DFT results

formula & symmetry & system & theory & remark & result \\
\hline
As3 Sc1 Zr2 & C2/m & - & r²SCAN & - & L* 68; color coordinate a* 0.00; CIELAB b* -5; chroma in the CIE L*a*b* colour space 5 \\
Cu1 Pt14 W1 & P4/mmm & - & r²SCAN & - & spectral reflectance R(λ) at 450 nm 71 %; spectral reflectance R(λ) at 550 nm 74 %; spectral reflectance R(λ) at 633 nm 76 %; spectral reflectance R(λ) at 650 nm 77 % \\
NbTe2/Si(111) interface & - & - & r²SCAN with HSE06 band edges & this method failed its lab check & n-type SBH 0.11 eV; p-type SBH 1.01 eV \\
Au1 La1 Mg1 P2 & P3m1 & hole transport & HSE06 with spin–orbit coupling & - & Seebeck coefficient at 600 K and a carrier concentration of 1e+18 cm⁻³ 530 μV K⁻¹; Seebeck coefficient at 600 K and a carrier concentration of 1e+19 cm⁻³ 336 μV K⁻¹; Seebeck coefficient at 600 K and a carrier concentration of 1e+20 cm⁻³ 155 μV K⁻¹; Seebeck coefficient at 600 K and a carrier concentration of 1e+21 cm⁻³ 48 μV K⁻¹ \\
Hf1 O4 Si1 & I41/amd & interstitial P diffusion, zircon-type, 1- charge state & HSE & - & migration energy along [0 0 1] 1.01 eV \\
NiGe(011) on top of GaP(110) & - & - & r²SCAN+rVV10 & - & shortest nearest-neighbor distance across the interface 2.27 Å; interfacial dipole energy -0.09 eV \\
Cd2Zn2Se3Te & Pm & - & r²SCAN & - & volume per atom 27.2 Å3/atom \\
delafossite AgAlO2 & R-3m & C on the O site (CO), atomic chemical potentials pinned by the products of host decomposition & r²SCAN with HSE06 band edges & - & formation energy at the VBM for charge state -2 14.92 eV \\